Compound  Space group  Method  Result  observed
LaPuBr6  R-3  r2SCAN+rVV10  volume magnetization μ_0M 0.21 T  -
barium nickel vanadate  R3̄  r2SCAN+U  Neel temperature 30 K; mean-field critical temperature 89 K; Curie-Weiss temperature θ_CW -96 K; spin-wave bandwidth 23 meV; maximum magnon velocity 6.7 km/s; min. magnon speed 0.41 km/s  Néel temperature = 50 K (approximate)